crystal & space group & theory & remark & electron effective mass m* [m0] \\
\hline
AuGaSe$_{2}$ & I-42d, No. 122 & HSE06 & doubtful: the gap is so narrow that the bands may be inverted & 0.04 \\
lithium yttrium molybdate (LiYMo$_{2}$O$_{8}$) & P-1, No. 2 & r2SCAN & - & 20.00 \\